Compound, Symmetry, Case, Theory, Average volume per atom [Å³ per atom]
Hf2TiSnC2O2, Pm, 1 + 1 superlattice, PBEsol, 14.6